Computed values

## BaLaBi (I4/mmm), neutral La vacancy, 30-atom cell, from the pure elements
HSE06 results
remark: doubtful: it includes the strain energy of another functional's geometry
formation energy: 0.66 eV

## MoVPtSe6, neutral Se vacancy defect (Va_Se) (next to 2 Mo and 1 V) in a sheet, 27-site supercell, all Δμ = 0 relative to the elemental phases
HSE06 results
remark: doubtful: it includes the strain energy of another functional's geometry
formation energy: 2.52 eV

## AlNi2O4 (I41/amd), neutral interstitial B atom (B_i), 28-site supercell, all Δμ = 0 relative to the elemental phases
HSE06 results
remark: doubtful: it includes the strain energy of another functional's geometry
formation energy: -5.40 eV

## PdRuZr4 (P4/mmm), neutral Ru vacancy defect (VRu), 24-site supercell, all Δμ = 0 relative to the elemental phases
PBEsol results
formation energy: 1.83 eV

## Ni8Co4Y (C2/m), neutral Ni vacancy defect (VNi) (10-fold site), 26-site supercell, all Δμ = 0 relative to the elemental phases
HSE06 results
remark: doubtful: it includes the strain energy of another functional's geometry
formation energy: 1.20 eV

## AgPdPt2Sc4 (R-3m), neutral Sc vacancy defect (VSc) (8-fold site), 32-site supercell, all Δμ = 0 relative to the elemental phases
PET-MAD-S 1.6 (machine-learned potential) results
formation energy: 1.43 eV

## V2Zr3C5 (C2/m), neutral C vacancy defect (Va_C) (next to 1 V and 5 Zr), 30-site supercell, all Δμ = 0 relative to the elemental phases
r2SCAN results
formation energy: 0.51 eV

## Ca2Ni4InSi3 (P-4m2), neutral Ca vacancy, 30-atom cell, from the pure elements
PET-OMat-S (machine-learned potential) results
formation energy: 3.21 eV